| formula | symmetry | case | theory | lowest optical phonon at the zone centre (negative if imaginary) [cm⁻¹] |
|---|---|---|---|---|
| MoZn₂Al | P4/mmm | +4.5% shear strain between [100] and [001] | LDA | 165.1 |
| Sn₄SSe₃ | R-3m | -1.2% uniaxial strain along [1-100] | r2SCAN | -58.86 |